DFT results

| Crystal | Symmetry | Case | Method | E_vac − EF [eV] |
|---|---|---|---|---|
| TiVN2 | P4/mmm | (001) surface, ending in TiN over VN | r²SCAN | 2.8 |
| HgSeSn | Cmme | (111)-oriented surface, Sn termination above Se | r2SCAN+rVV10 | 4.1 |
| CHfTa | Pnma | (011)-oriented surface | r²SCAN | 3.5 |
| Ga3Nd5 | I4/mcm | (101)-oriented surface, Nd termination above Ga | r²SCAN | 2.9 |
| NiRe | P4/mmm | (101)-oriented surface | r²SCAN | 5.3 |
| ThZn4 | I4/mmm | (001) surface, ending in half a plane of Zn over Zn | r²SCAN | 4.2 |
| Bi2NiPb | Pnma | (103)-oriented surface, NM calculation | r²SCAN | 3.9 |
| HfSe | P-6m2 | (10-11)-oriented surface, Se termination above Hf | r²SCAN | 3.6 |
| Cu4GdIn | F-43m | (100)-oriented surface, half a plane of Gd termination above 2 Cu | r²SCAN | 3.0 |
| hafnium tritelluride | P21/m | (100)-oriented surface, Te termination above Te and Hf | r2SCAN+rVV10 | 4.7 |
| CdGeLi | P21/c | (011)-oriented surface | r²SCAN | 3.2 |
| Mo2Ni6P3 | Pmmn | (101) surface, no spin | r²SCAN | 4.6 |